Within r²SCAN and HSE06, Sr2YCu2GaO7 (Ima2, no. 46) (remark: signs depend on the cell's orientation) is found to have a piezoelectric constant e15 of 0.18 C/m², a piezoelectric constant e24 of 0.03 C/m², a piezoelectric constant e31 of 0.23 C/m², a piezoelectric constant e32 of -0.10 C/m² and a piezoelectric constant e33 of -0.66 C/m².

Within DFT (r2SCAN), NiCu5Zn2 (Pbam, no. 55) is found to have an interband imaginary permittivity ε″ at 0.5 eV of 142, an interband imaginary permittivity ε″ at 0.75 eV of 49, an interband imaginary permittivity ε″ at 1 eV of 26, an interband imaginary permittivity ε″ at 1.25 eV of 18, an interband imaginary permittivity ε″ at 1.5 eV of 19 and an interband imaginary permittivity ε″ at 2 eV of 15.

Within r²SCAN shifted to the HSE06 gap, MgGaAs (C2, no. 5) is found to have an optical absorption edge at 10 μm⁻¹ (direct transitions only) of 1.21 eV and a theoretical maximum power conversion efficiency of a 0.5 μm thick solar cell from direct absorption of 13.7 %.

K3Mn2O8 (R-3m, no. 166) was studied in r²SCAN+U, where its total magnetic moment per atom equals 0.1 μB/atom.